r²SCAN+rVV10 run on orthorhombic As₂S₃Sc₄ (Immm, orthorhombic) finished: formation energy from the elements = -1.9 eV/atom
r2SCAN meta-GGA run on hexagonal Bi₃SZr₅ (P6₃/mcm, hexagonal) finished: bismuth electric field gradient (V_zz) = 35.8 ×10²¹ V/m², EFG asymmetry (Bi) = 0.34, magnitude of e²qQ/h at the Bi site = 365 MHz, frequency of the uppermost Bi NQR line = 60.3 MHz, sulfur electric field gradient (V_zz) = -2.24 ×10²¹ V/m², EFG asymmetry (S) = 0.00
r2SCAN meta-GGA run on orthorhombic GeSiY (Cmcm, orthorhombic) finished: elastic stiffness C11 = 140 GPa, elastic stiffness C12 = 63.8 GPa, elastic stiffness C13 = 53.8 GPa, elastic stiffness C22 = 105 GPa, elastic stiffness C23 = 47.6 GPa, elastic stiffness C33 = 184 GPa
r2SCAN meta-GGA run on CaScAl (P63/mmc) finished: VLT (10 nm film) = 33 %, hyperbolic spectral bandwidth Δ(ħω) = 0.00 eV, mean interband ε″ (800–2500 nm) = 38
r²SCAN+SOC run on tetragonal Ga₃MgPt₁₂ (P4/mmm, tetragonal) finished: average DOS within approximately ±0.4 eV of the Fermi level = 0.607 states/eV per atom
r²SCAN shifted to the HSE06 gap + SOC run on hexagonal ordered W₀.₇₅Mo₀.₂₅SeS (P6̄m2, hexagonal) finished: refractive index for 589 nm light polarised normal to the c axis = 4.63, refractive index along the c axis at 589 nm = 3.28
r2SCAN meta-GGA run on orthorhombic CrCuHfS₄ (Imma, orthorhombic), (110) facet, terminated by half a layer of Cu over S finished: surface energy σ = 0.7 J/m2
r²SCAN+rVV10 shifted to the HSE06 gap run on orthorhombic F₆SSn₄ (Cmc2₁, orthorhombic) finished: long-wavelength index of refraction = 2.08, high-frequency dielectric constant = 4.31, real refractive index (589 nm) = 2.19, long-wavelength birefringence = 0.081, 589 nm birefringence = 0.102, constringence = 12
r2SCAN meta-GGA run on Ni5ZnAl3Ge (R3m) finished: V/N = 12 A^3/atom
r2SCAN meta-GGA run on La2Ti4O11 (C2/c), (10-1) surface, ending in O over O and La finished: occupied surface-state level above the bulk VBM = 0.15 eV, mean in-plane tensile surface stress = 0.2 N/m
r2SCAN meta-GGA run on tetragonal AlHf₃Rh₄ (P4/mmm, tetragonal) finished: mean interband ε″ (800–2500 nm) = 28
r2SCAN meta-GGA run on χ-Co₃W, +3% biaxial strain in the (10-10) plane finished: net magnetic moment μ = 0.5 μB/atom
r2SCAN meta-GGA run on tetragonal Ga₆Y (P4/nbm, tetragonal), (201) facet, terminated by Ga over Ga and YGa₂ finished: surface energy σ = 0.8 J/m2
r²SCAN+U run on hexagonal Ba₂FeNbO₆ (P6₃/mmc, hexagonal) finished: O 2p orbital occupancy per atom = 5.1, occupied O 2p band center relative to the valence band maximum = -2.60 eV
r2SCAN meta-GGA run on tetragonal GeNb₂ (P4/nmm, tetragonal) (remark: elastically unstable) finished: density = 8.32 g/cm^3
r2SCAN meta-GGA run on monoclinic F₇TcTl₂ (C2/c, monoclinic) finished: V/N = 16 A^3/atom
r2SCAN meta-GGA run on monoclinic Ba₄Ga₂Zn₃ (C2/m, monoclinic) finished: elastic stiffness C46 = -1.7 GPa
HSE06 hybrid DFT run on Y3Sc2In3N8 (Cm), Zr substituting for Sc (site 2 of 2), 1 in 4 finished: computed widest band gap in the vicinity of the Fermi level = 1.749 eV, computed energy separation between the highest filled and lowest empty states = 0.000 eV
r2SCAN meta-GGA run on cubic BaMgSr (F4̄3m, cubic), on the lattice of BaSrIn finished: mean free path of electrons at 300 K = 2.325 nm
HSE06 hybrid DFT run on orthorhombic BCsS₂ (Immm, orthorhombic) finished: computed band-gap energy = 3.7 eV
HSEsol run on hexagonal FeGe (P6/mmm) finished: wavenumber of the lowest-lying optical phonon at the Brillouin zone centre (negative if imaginary) = 103.0 cm^-1
r2SCAN meta-GGA run on monoclinic Ir₃La₆Pt (P2₁/m, monoclinic) finished: La 5d orbital occupancy per atom = 2.1, DOS-weighted average of E − E_F over occupied La 5d states = -2.39 eV, La 4f orbital occupancy per atom = 0.2, DOS-weighted average of E − E_F over occupied La 4f states = -2.34 eV, Ir 5d orbital occupancy per atom = 8.0, DOS-weighted average of E − E_F over occupied Ir 5d states = -2.67 eV
HSE06 + SOC run on tetragonal Cd₂OSe (I4̄2d, tetragonal), conduction-band electrons finished: highest power factor normalised by the relaxation time at 300 K = 1.3 ×10¹⁰ W/(m K² s), highest power factor normalised by the relaxation time at 600 K = 3.6 ×10¹⁰ W/(m K² s), highest power factor normalised by the relaxation time at 900 K = 6.5 ×10¹⁰ W/(m K² s)
MACE-MPA-0 (machine-learned potential) run on orthorhombic Li₂O₃Pb (Cmc2₁, orthorhombic) finished: wavenumber of the lowest-lying optical phonon at the Brillouin zone centre (negative if imaginary) = 75.67 cm^-1